compound  space group  method  compression modulus [GPa]
BiSr<sub>2</sub>I  P4/mmm  DFT-PBEsol  28
Ni<sub>3</sub>YSi<sub>3</sub>  I4/mmm  DFT-r2SCAN  163
LaCuAl4  Cmcm  DFT-r2SCAN  83
In<sub>3</sub>Ag<sub>2</sub>Y<sub>3</sub>  P-62m  DFT-r2SCAN  68
Al<sub>3</sub>In<sub>4</sub>P<sub>6</sub>Sb  Cm  PET-OMAD-S (machine-learned potential)  67
Ga4AlAs5  I-4  HISS  80
NbLu<sub>3</sub>N<sub>4</sub>  Cmmm  DFT-PBEsol  223
Cu<sub>4</sub>AlTa  F-43m  PET-OMat-S (machine-learned potential)  158
CsNbWO6  Cc  DFT-r2SCAN  102
AgAuMg<sub>2</sub>  P4/mmm  PET-OMAD-S (machine-learned potential)  77
Ga<sub>2</sub>Te<sub>5</sub>  C2/m  r2SCAN+rVV10  21
Zn<sub>5</sub>Au<sub>2</sub>Mn  I4/mmm  DFT-r2SCAN  107
Fe<sub>2</sub>Ge<sub>3</sub>  Pcca  DFT-r2SCAN  108
Pt4Sn5  P63/mmc  DFT-r2SCAN  130
Zn<sub>2</sub>SiO<sub>4</sub>  Fd-3m  DFT-r2SCAN  211
ZrCu<sub>2</sub>BaS<sub>4</sub>  I222  DFT-r2SCAN  34
PtSrGeSi  Cmcm  DFT-r2SCAN  90
Ga<sub>3</sub>Au<sub>2</sub>RhMg<sub>3</sub>  P-62m  DFT-r2SCAN  92
In3BP3Sb  Amm2  DFT-HSE06  72
C<sub>16</sub>H<sub>14</sub>Cu<sub>2</sub>I<sub>2</sub>S<sub>2</sub>  P-1  r2SCAN+rVV10  13
Pd<sub>6</sub>La<sub>2</sub>Sb<sub>3</sub>  P-62m  DFT-r2SCAN  98
Sc<sub>2</sub>TeSe<sub>3</sub>  P1  PET-OMat-S (machine-learned potential)  34
Sr2Li2HfSe5  C2/m  DFT-PBEsol  43
AlMn<sub>8</sub>Nb<sub>2</sub>Ta  P3m1  DFT-r2SCAN  98
InFeZn<sub>3</sub>O<sub>6</sub>  R3m  r2SCAN+U  164
Pt<sub>2</sub>MoTa<sub>5</sub>  P-4m2  DFT-PBEsol  249
CdPt<sub>2</sub>Ca<sub>2</sub>  Immm  DFT-r2SCAN  81
InZn<sub>2</sub>ZrHf  Amm2  DFT-r2SCAN  114
RhMg<sub>4</sub>Ca  Pmma  DFT-r2SCAN  43
VMg<sub>4</sub>O<sub>5</sub>  I4/m  DFT-r2SCAN  172
Ni<sub>8</sub>As<sub>2</sub>P  C2/m  DFT-r2SCAN  193
IrV<sub>4</sub>  C2/m  MACE-MPA-0 (machine-learned potential)  224